DFT results

Compound & Symmetry & Theory & Result \\
\hline
K3USn2S6 & C2/m & r²SCAN+rVV10 shifted to the HSE06 gap & refractive index at 589 nm normal to the ab plane 2.46; n(589 nm) at 31° from the a axis 3.17; refractive index for 589 nm light polarised at an angle of 31° to the b-axis 3.22 \\
rhombohedral K$_{3}$Tl$_{3}$CaBr$_{8}$ & R$\bar{3}$m & r²SCAN+rVV10 shifted to the HSE06 gap & refractive index for 589 nm light polarised normal to the c axis 1.85; refractive index n$_{c}$ at 589 nm 1.89 \\
monoclinic Hg$_{2}$PBrCl & C2/m & r²SCAN+rVV10 shifted to the HSE06 gap & n(589 nm) at 45° from the a axis 2.69; RI at 589 nm (18° from the c axis) 2.82; index of refraction for b-polarized light (589 nm) 2.82 \\
rhombohedral Rb$_{4}$Sc$_{3}$PuTe$_{8}$ & R$\bar{3}$m & r²SCAN+rVV10 shifted to the HSE06 gap & refractive index for 589 nm light polarised normal to the c axis 3.21; refractive index n$_{c}$ at 589 nm 2.63 \\